DFT results

According to PBEsol, Zn₃V (space group P6₃/mmc, #194) has a C33 of 223.3 GPa, a C44 of 48.66 GPa, a highest spin magnetic moment among all atomic sites of 0.741 μB, a ν_VRH of 0.295, a longitudinal wave velocity of the polycrystalline aggregate of 5.216 km/s and an aggregate shear-wave velocity VS of 2.812 km/s.